Calculated properties

| crystal | space group | system | method | remark | result |
|---|---|---|---|---|---|
| Be$_4$MgTe$_5$ | No. 119 | same cell size and shape as Be$_4$CdTe$_5$ | r2SCAN | doubtful | effective mass of electrons 0.37 m_0 |
| Hg$_2$Mn$_3$O$_8$ | No. 12 | - | HSE06 | - | calculated bandgap 2.7 eV |